Computed values

r2SCAN meta-GGA run on RhTi2Se4 [C2/m, no. 12], (101) slab finished: r²SCAN adsorption energy E_ads of molecularly adsorbed H2 = -0.10 eV